First-principles data

At the DFT (LDA) level, tetragonal SnSi$_5$C$_6$ [P$\bar{4}$m2] shows a conventional cell volume of 131.7 Å³ and a number of formula units Z of 1.

At the LAK level, fluorite-type SnO2 [Fm-3m] shows a conventional cell volume of 131.5 Å³ and a number of formula units Z of 4.